At the MACE-MPA-0 (machine-learned potential) level, RhAl₂ (I4/mmm, tetragonal) shows a volume of the unit cell (Z = 2) of 85.07 Å³ and a volume per atom of 14.18 Å³.
At the DFT (PBEsol) level, CaMoMnP₂ (I4̄m2, tetragonal) shows a volume of the unit cell (Z = 2) of 160.6 Å³.
At the r2SCAN meta-GGA level, U₄Zr₅C₉ (P3̄1m, trigonal) shows a volume of the unit cell (36 atoms) of 509.0 Å³.
At the BLYP level, NaIn₂Br₃ (Immm, orthorhombic) shows a volume of the unit cell of 446.5 Å³, a number of formula units Z of 2 and a volume per atom of 37.21 Å³.